First-principles data

At the DFT-r2SCAN level, cubic Cr4SnSe8 (No. 216) shows a unit cell volume of 1216 Å³, a number of formula units Z of 4 and a volume per atom of 23.39 Å³.
According to r²SCAN+rVV10, cubic LiAgGa2 (No. 216) has a unit cell volume of 252.5 Å³ and a number of atoms in the cell of 16.
At the rVV10 level, tetragonal CuSnO2 (No. 99) shows a unit cell volume (Z = 1) of 64.66 Å³.
According to DFT (LDA), tetragonal BaRhIrSi2 (No. 119) has a unit cell volume (Z = 2) of 191.4 Å³.
At the DFT-PBE level, Nb (columbium) shows a unit cell volume (2 atoms) of 36.10 Å³ and a volume per atom of 18.05 Å³.
At the DFT-PBE level, orthorhombic ScCrZrO5 (No. 36) shows a unit cell volume (Z = 4) of 415.0 Å³.
According to WC, tetragonal La3Ga2 (No. 139) has a unit cell volume of 274.9 Å³ and a number of formula units Z of 2.
According to r²SCAN+rVV10, hexagonal Ba3N (No. 193) has a unit cell volume (Z = 2) of 357.4 Å³ and a volume per atom of 44.67 Å³.
At the DFT-PBEsol level, ThTe (Pm-3m) shows a unit cell volume (2 atoms) of 54.88 Å³.
At the PET-OMat-S (machine-learned potential) level, tetragonal PtNi2Al3 (No. 123) shows a unit cell volume (Z = 1) of 77.53 Å³ and a volume per atom of 12.92 Å³.
According to DFT-PBEsol, trigonal TiNb2N3 (No. 164) has a unit cell volume of 60.60 Å³ and a number of formula units Z of 1.
According to DFT-r2SCAN, orthorhombic PTe2O7 (No. 29) has a unit cell volume of 555.2 Å³ and a number of atoms in the cell of 40.
According to r²SCAN+D3(BJ), Al2Ge4O11 (P-1) has a unit cell volume (17 atoms) of 228.6 Å³.
At the DFT (LDA) level, orthorhombic GeSi5 (No. 36) shows a unit cell volume (Z = 4) of 513.3 Å³.
According to PET-OMAD-S+D3(BJ) (machine-learned potential), trigonal La2GeBr2 (No. 164) (remark: doubtful: it relaxed to a cell whose proportions differ from the given one's by over 8%) has a unit cell volume (5 atoms) of 150.0 Å³ and a volume per atom of 30.01 Å³.
At the DFT-r2SCAN level, rhombohedral Ca3Al2O6 (C3A) (No. 161) shows a unit cell volume (hexagonal axes) of 2671 Å³ and a number of formula units Z of 18.
At the r²SCAN+rVV10 level, Sc2CF2 (R-3m) shows a unit cell volume (hexagonal axes, Z = 3) of 194.6 Å³ and a volume per atom of 12.97 Å³.
At the DFT-r2SCAN level, CsAgF4 (C2/m) shows a unit cell volume of 220.8 Å³ and a number of atoms in the cell of 12.
According to r²SCAN+rVV10, C2H8N10O4 (P21/c) has a unit cell volume of 393.6 Å³ and a number of formula units Z of 2.
At the r²SCAN+rVV10 level, MnSn3O8 (Pmmm) shows a unit cell volume of 813.6 Å³, a number of atoms in the cell of 72 and a volume per atom of 11.30 Å³.
At the DFT-r2SCAN level, orthorhombic Pd3Se (No. 63) shows a unit cell volume (Z = 4) of 267.5 Å³.
At the DFT-PBEsol level, trigonal Cd2SSe (No. 156) shows a unit cell volume of 105.1 Å³, a number of atoms in the cell of 4 and a volume per atom of 26.27 Å³.
At the DFT-PBEsol level, cubic Cs4ClBr3 (No. 221) shows a unit cell volume of 362.3 Å³ and a number of formula units Z of 1.
At the DFT-PBEsol level, GeSi4 (R3m) shows a unit cell volume (hexagonal axes) of 615.8 Å³ and a number of formula units Z of 6.